DFT results

Compound  Method  Remark  Form. energy [eV/atom]
amorphous Si80Sc20 oxide  DFT-r2SCAN  a learned potential made the glass  -3.046
melt-quenched amorphous Si₀.₅₃Sr₀.₄₂La₀.₀₅O₁.₅₆  DFT-r2SCAN  a learned potential made the glass  -3.173